RbAuPuSe₃ in Cmcm was studied in r2SCAN+rVV10 shifted to the HSE06 gap, where its RI (long-wavelength limit) equals 3.09, its electronic contribution to the dielectric constant equals 9.53, its RI at 589 nm equals 2.12, its birefringence in the long-wavelength limit equals 0.989, its Δn at 589 nm equals 1.299 and its energy at which direct absorption first reaches 1 per micrometre equals 0.91 eV.

Within r2SCAN, molybdenum diphosphide (MoP₂) in Cmc2₁ is found to have an electric field gradient Vzz at Mo of 7.05 ×10²¹ V/m², an asymmetry parameter of the electric field gradient at Mo of 0.81, a Mo quadrupolar coupling constant CQ (absolute value) of 3.75 MHz and a highest-frequency Mo NQR line of 1.02 MHz.

Li₂MgIn(110) in Fm3̄m (7.0 Å film) was studied in HSE06 (remark: doubtful: it includes the strain energy of another functional's geometry), where its surface energy σ equals 0.7 J/m2.

Within r2SCAN, Cr3S4-type tricobalt tetraselenide is found to have a volume-specific absorption cross-section σ_abs/V of a small sphere in H₂O (400–700 nm) of 17 μm²/μm³ and a volume-specific absorption cross-section σ_abs/V of a small sphere in H₂O (700–1350 nm) of 4.8 μm²/μm³.

Within OFR2, Ru2CoAl3 in Cmmm is found to have an average DOS within approximately ±0.2 eV of the Fermi level of 0.738 states/eV per atom.

Within r2SCAN, Sr₃Y₂P₄ in I4/mmm is found to have a volume per atom of 27 A^3/atom.

BeHgZn₃Te₅ in Imm2 was studied in SCAN+rVV10, where its volume per atom equals 28 A^3/atom.

C₁₂H₂₁ClO₃Sn₂ in P1̄ was studied in r2SCAN+rVV10, where its hull distance equals 150 meV per atom, its cohesion energy equals 4.36 eV/atom, its mass density equals 2.05 g cm⁻³ and its ΔEf with SOC equals -0.295 eV/atom.

Co(VO)₂(PO₄)₂ in P2₁/c was studied in r2SCAN+U, where its P–O nearest-neighbor distance equals 1.52 Å, its V–O nearest-neighbor distance equals 1.66 Å and its Co–O nearest-neighbor distance equals 2.07 Å.

Within r2SCAN, DyAsTe in Pnma is found to have an enthalpy of formation of -1.4 eV/atom.

Within r2SCAN, Y₂HfIr₄Ge₃ in P4̄m2 is found to have a calculated band-gap energy of 0.0 eV.

ScZrAl4 in F-43m was studied in PBEsol, where its softest optical mode frequency at q = 0 (negative if unstable) equals 160.1 cm-1.

amorphous Sb23Te39Se38 was studied in r2SCAN+rVV10 (remark: a learned potential made the glass), where its average Sb Born effective charge Z* equals 3.57 e, its average Se Born effective charge Z* equals -2.18 e and its average Te Born effective charge Z* equals 0.02 e.

Y₂Si in C2/m was studied in r2SCAN, where its intraband plasma frequency equals 1.01 eV, its rms band velocity at the Fermi level equals 1.87 ×10⁵ m/s, its ρλ equals 102 ×10⁻¹⁶ Ω m², its min. plasma freq. equals 0.95 eV, its largest principal plasma frequency equals 1.08 eV and its ρλ product along the best axis equals 89.3 ×10⁻¹⁶ Ω m².

Li₆MgBr₂Cl₆ in Fm3̄m was studied in HSE06, where its calculated band-gap energy equals 7.1 eV.

Within r2SCAN, BaInGaF₆ in P3m1 is found to have a number of electrons in occupied 5p states per Ba atom of 5.9, a centroid of the occupied Ba 5p PDOS (E_VBM = 0) of -11.79 eV, a number of electrons in occupied 5s states per In atom of 1.8, a centroid of the occupied In 5s PDOS (E_VBM = 0) of -1.26 eV, a number of electrons in occupied 5p states per In atom of 0.5 and a centroid of the occupied In 5p PDOS (E_VBM = 0) of -4.68 eV.

ruthenium diselenide (RuSe₂) in C2/m (+3.6% shear strain between [001] and [010]) was studied in rVV10, where its softest optical mode frequency at q = 0 (negative if unstable) equals 96.35 cm-1.

PbSn(PO4)2 in P21/c was studied in HSE06, where its calculated lowest direct bandgap equals 5.74 eV, its bandgap calculated with spin–orbit coupling (SOC) equals 5.44 eV and its calculated direct band gap with SOC equals 5.46 eV.

Mg2Au3Zn in P4/mmm was studied in r2SCAN, where its Au 5d projected DOS at the Fermi level (states/eV per Au atom) equals 0.048 and its Zn 3d projected DOS at the Fermi level (states/eV per Zn atom) equals 0.004.

Within r2SCAN+rVV10, Cs₃Pu₄Br₁₂ in Immm is found to have an absolute value of the spin moment μS at the Pu site (SOC included) of 5.20 μB and a total spin moment M_spin with spin–orbit coupling (SOC) of 22.44 μB per formula unit.

a-(SiO₂)₀.₆₂(CaO)₀.₂₉(ZrO₂)₀.₀₉ was studied in r2SCAN+rVV10 (remark: a learned potential made the glass; this method failed its lab check; its conductivities tend to be low), where its Allen-Feldman thermal conductivity at room temperature equals 0.782 W/(m K) and its thermal diffusivity κ/(ρc) at room temperature equals 0.410 mm²/s.

Ta₃Bi₅ in P6/mmm was studied in r2SCAN+rVV10, where its volume per atom equals 28 A^3/atom.

Within r2SCAN + spin-orbit coupling, Sr₄Bi₂O in I4mm (remark: The undoped crystal's own electrons and holes change the coefficient by 10 μV/K or more up to 10¹⁸ per cm³ at 900 K, and the second set's often at heavier doping and lower temperature too. Those values hang on the gap, and on giving electrons and holes the same relaxation time. r2SCAN usually makes a gap too narrow. HSE06 gives these bands a gap of 0.88 eV) is found to have a Seebeck coefficient along a at zero doping and T = 600 K of -69 uV/K, a Seebeck coefficient along a at zero doping and T = 900 K of -52 uV/K, a thermopower S (undoped, c direction, 600 K) of -52 uV/K and a thermopower S (undoped, c direction, 900 K) of -4 uV/K.

Within r2SCAN, Ta₃CrGa₂C₂ in P3m1 is found to have an intraband plasma frequency of 3.23 eV, an rms band velocity at the Fermi level of 3.89 ×10⁵ m/s, a ρλ of 21.6 ×10⁻¹⁶ Ω m², a min. plasma freq. of 0.87 eV, a largest principal plasma frequency of 3.91 eV and a ρλ product along the best axis of 15.0 ×10⁻¹⁶ Ω m².